Compound, Symmetry, Case, Theory, Result
K2NaAlP2, Ibam, "neutral P vacancy, P-rich", r2SCAN+rVV10, energy of formation 3.71 eV
triclinic CaSi₂O₅, -, "Sn atom occupying a Si lattice site (SnSi) (site 5 of 5), 1 in 8", HSE06, calculated widest band gap in the vicinity of the Fermi level 5.585 eV; calculated ε(lowest unoccupied) − ε(highest occupied) 5.585 eV